DFT results

With r2SCAN meta-GGA, we obtain for Na4SiO4 (space group P-1) (at 300 K) a lattice thermal conductivity within one 100 nm grain (a) of 2.5 W/(m K), a lattice thermal conductivity within one 100 nm grain (b) of 2.4 W/(m K) and a lattice thermal conductivity within one 100 nm grain (c) of 2.5 W/(m K).

With Boltzmann equation in the hybrid HSE06, we obtain for Ba6YMn(BO3)6 (space group P-1) (temperature: 300) a mean width of the phonons, as a share of their frequency, at 300 K by the Boltzmann equation in HSE06 of 2.70 % and a share of the lattice thermal conductivity that is tunnelling between modes at 300 K by the Boltzmann equation in HSE06 of 16.39 %.

With r²SCAN+U, we obtain for Mn2CrO4 (space group C2/c) (at 600 K) a median free path (heat carriers) of 37 nm, a median speed (heat carriers) of 3.5 km/s and a median lifetime (heat carriers) of 9.0 ps.

With r2SCAN meta-GGA, we obtain for orthorhombic TaNpCsO6 (space group Imma) an electron mass (along b) of 2.1 m_e, an electron mass (along c) of 4.9 m_e and an electron mass (along a) of 8.0 m_e.

Calculations on tetragonal ZnMg2N2 (space group I4/mmm) with r²SCAN + spin-orbit coupling (remark: The undoped crystal's own electrons and holes change the coefficient by 10 μV/K or more up to 10¹⁸ per cm³ at 600 K and up to 10¹⁹ at 900 K, and the second set's often at heavier doping and lower temperature too. Those values, of which some even have their sign reversed, hang on the gap, and on giving electrons and holes the same relaxation time. r2SCAN usually makes a gap too narrow. HSE06 gives these bands a gap of 1.33 eV) yield a undoped Seebeck coefficient (600 K) of -217 μV/K and a undoped Seebeck coefficient (900 K) of -138 μV/K.

With DFT (PBEsol), we obtain for monoclinic GaRbP (space group C2/m) (remark: doubtful) a static dielectric constant of 15.

With r²SCAN+DMFT at 600 K with a fixed double counting, we obtain for rhombohedral Os4TaTi5 (space group R-3m) (double counting: fixed, bands: r2scan, kelvin: 600) a magnetic ions' share of the states at the poorer edge of the gap by DMFT, taken as 0 if there is no gap or a wide band sets it of 0.00 %.

Calculations on rhombohedral Pd3RhMg4 (space group R-3m) with r2SCAN meta-GGA yield an elastic constant (C11) of 193 GPa, an elastic constant (C12) of 74.6 GPa, an elastic constant (C13) of 65.0 GPa, an elastic constant (C33) of 203 GPa, an elastic constant (C44) of 44.9 GPa and an elastic constant (C14) of -14.9 GPa.

Calculations on tetragonal Al2CuLiSe4 (space group I-4) with r2SCAN meta-GGA yield a lattice constant a of 5.694 Å and a lattice constant c of 10.98 Å.

Calculations on Ba2YTaO6 (space group Fm-3m) with r²SCAN with the gap of HSE06, with independent particles yield a highest principal refractive index at 450 nm of 2.08.

With r²SCAN + spin-orbit coupling, we obtain for monoclinic ordered SnSe0.5S1.5 (space group Cm) (remark: The undoped crystal's own electrons and holes change the coefficient by 10 μV/K or more up to 10¹⁸ per cm³ at 900 K, and the second set's often at heavier doping and lower temperature too. Those values hang on the gap, and on giving electrons and holes the same relaxation time. r2SCAN usually makes a gap too narrow. HSE06 gives these bands a gap of 1.79 eV) a undoped Seebeck coefficient with scattering by density of states (900 K) of -716 μV/K.

Calculations on ilmenite CdTiO3 (space group R-3) with r2SCAN meta-GGA yield an electron density of states mass of 8.3 m_e, an effective density of conduction states at 300 K of 6e+20 per cm³, a distance to the next conduction band of 0.41 eV, a hole mass of 2.0 m_e, a hole density of states mass of 9.6 m_e and an effective density of valence states at 300 K of 7.4e+20 per cm³.

With r²SCAN with HSE06 band edges, we obtain for Mg-site Al (Al_Mg) in orthorhombic InMg2PN4 (space group Pmn2_1) (at the chemical potentials of the host's decomposition phases) a formation energy with Fermi level at valence band top (charge +1) of -2.02 eV, a formation energy with Fermi level at valence band top (charge 0) of 1.15 eV and a formation energy with Fermi level at valence band top (charge -1) of 5.07 eV.

With DFT (PBEsol), we obtain for tetragonal GaVZr (space group P4/nmm) (fixed ZrVSi cell) a density of states within about 0.2 eV of the Fermi level of 0.932 states/eV per atom.

With r2SCAN meta-GGA, we obtain for tetragonal Sn2Au6Sr (space group P4/mmm) a states at the Fermi level per eV per atom of its element (Sr 4d) of 0.29, a states at the Fermi level per eV per atom of its element (Au 5d) of 0.073, a states at the Fermi level per eV per atom of its element (Sn 5s) of 0.074 and a states at the Fermi level per eV per atom of its element (Sn 5p) of 0.31.

Calculations on orthorhombic W2C(101) grown on chalcopyrite AgAlTe2(101) with r²SCAN+rVV10 (remark: this method failed a lab check: work of separation) yield a work of separation of 2.12 J/m².

With r²SCAN+rVV10, we obtain for monoclinic C13H15N3O3 (space group Cc) an electrons per atom (filled shells, N 2p) of 3.9 and a band centre from the valence band top (filled shells, N 2p) of -4.60 eV.

Calculations on hexagonal Co3SrGe2 (space group P6_3/mmc) with r2SCAN meta-GGA yield a volume of 17 Å³/atom.

Calculations on orthorhombic AuCs2As (space group Cmcm) with MACE-MPA-0 (machine-learned potential) (remark: doubtful: it relaxed to a cell whose proportions differ from the given one's by over 8%) yield a shear modulus (Hill average) of 6.07 GPa, a Young's modulus (Hill average) of 16.24 GPa, a Poisson's ratio (Hill average) of 0.338, a longitudinal speed of sound in a polycrystal of 2.090 km/s, a transverse speed of sound in a polycrystal of 1.034 km/s and an elastic Debye temperature of 101.6 K.

Calculations on rhombohedral InAg2NaBr6 (space group R3) with r²SCAN+rVV10 shifted to the HSE06 gap yield a refractive index at 589 nm (across c) of 2.09 and a refractive index at 589 nm (along c) of 2.08.

Calculations on rhombohedral ordered Mg0.5Cd0.5S (space group R-3m) with r²SCAN+rVV10 yield a shear modulus of 46 GPa and a Young's modulus of 117 GPa.

With r2SCAN meta-GGA, we obtain for tetragonal Pd4LaS2 (space group P4_2/mnm) a mean Bader basin volume (La) of 20.6 Å³, a mean Bader basin volume (Pd) of 16.2 Å³ and a mean Bader basin volume (S) of 17.1 Å³.

Calculations on rhombohedral SnMgAsSb (space group R3m) with HSE06 hybrid DFT yield a calculated smallest direct gap of 0.631 eV.

With PBEsol+DMFT, we obtain for tetragonal TiInPd2 (space group P4/mmm) a largest lasting moment of a d shell in the paramagnet of 0.185 μB, a largest instantaneous moment of a d shell of 1.592 μB and a mass enhancement of the quasiparticles of 1.171.